Within r²SCAN, the lutetium aluminum fluoride LuAlF6 (space group Pn-3, cubic) is found to have a volume of the conventional unit cell (Z = 4) of 467.2 Å³.
Within GGA-PBEsol, Ca8Te3SeH8 (space group C2/m) is found to have a cell volume (40 atoms) of 712.4 Å³ and a volume per atom of 17.81 Å³.
Within r²SCAN, Mo3Al4B2 (space group C2/m) is found to have a cell volume of 688.0 Å³, a number of atoms in the cell of 54 and a volume per atom of 12.74 Å³.
the potassium copper platinum sulfide KCuPtS3 (space group Cmcm, orthorhombic) was studied in GGA-PBE, where its unit-cell volume (24 atoms) equals 510.5 Å³ and its volume per atom equals 21.27 Å³.